crystal, symmetry, functional, result
4H-Ge, -, GW (G0W0@HSE06), calculated least direct gap 0.71 eV; quasiparticle weight at valence top 0.78; quasiparticle weight at conduction bottom 0.79
CuCdAlTe3, I-42d, HSE06, calculated least direct gap 1.89 eV; calculated band gap with spin-orbit coupling 1.64 eV
BaLa2ZnTe5, I4/mcm, HSE06, calculated least direct gap 0.80 eV
KMgInAs2, C2/m, r2SCAN+rVV10, calculated least direct gap 0.98 eV
Tl2YNpO8, Cmmm, HSE06, calculated least direct gap 2.19 eV; calculated band gap with spin-orbit coupling 1.86 eV; calculated least direct gap with spin-orbit coupling 1.99 eV
ScTaIr2SnTe, P-4m2, r²SCAN, calculated least direct gap 1.21 eV
La2SeF4, R-3m, r²SCAN, calculated least direct gap 3.39 eV
Cs2KGa9, I-4m2, HSE06, calculated least direct gap 0.77 eV; calculated band gap with spin-orbit coupling 0.56 eV
Al(OH)2Br·2H2O, C2/c, HSE06, calculated least direct gap 6.30 eV; calculated band gap with spin-orbit coupling 6.18 eV; calculated least direct gap with spin-orbit coupling 6.18 eV
C5H8O5, C2, HSE06, calculated least direct gap 6.36 eV; calculated band gap with spin-orbit coupling 6.36 eV
Cs7O2Br3, I4/mmm, r2SCAN+rVV10, calculated least direct gap 0.94 eV
TlPb2InCl8, P2/m, HSE06, calculated least direct gap 3.41 eV; calculated band gap with spin-orbit coupling 3.03 eV; calculated least direct gap with spin-orbit coupling 3.24 eV